At the MACE-MPA-0 (machine-learned potential) level, TiMoZn₄ (P4/mmm) (remark: doubtful: it relaxed to a cell whose proportions differ from the given one's by over 8%; without LO-TO splitting) shows a highest zone-center phonon frequency of 208 cm-1.

At the r2SCAN+rVV10 level, Zn₂(TeO₃)Br₂ (Pccn) shows an electron mass (along b) of 3.7 m_e, an electron mass (along c) of 5.4 m_e and an electron mass (along a) of 7.9 m_e.

At the r2SCAN+rVV10 level, MoTe₂ monolayer on a NbC(100) electrode shows a unrelaxed work of separation of 0.797 J/m², a spacing of 3.06 Å, a work function of the contact of 3.68 eV and a change of vacuum level on adding the sheet of 0.244 eV.

According to PBEsol, Ti₃Sn₅ (Pmmm) has a volume of 20.5 Å³/atom.

At the r²SCAN level, SnTa₄Se₈ (P6₃/mmc) shows a formation energy of -0.87 eV/atom.

According to r2SCAN+U, V₂SiO₅ (Fddd) has an energy above hull of 0.0 meV/atom and a density of 3.88 g/cm³.

At the r2SCAN+U+rVV10 level, CsAg₂MnCl₆ (P-1) shows a states at the Fermi level per eV per atom of its element (Ag 4d) of 0.81, a states at the Fermi level per eV per atom of its element (Mn 3d) of 0.033 and a states at the Fermi level per eV per atom of its element (Cl 3p) of 0.35.

According to r²SCAN, ZnO2 (Pa-3) has a mean on site force constant (Zn) of 143 N/m and a mean on site force constant (O) of 232 N/m.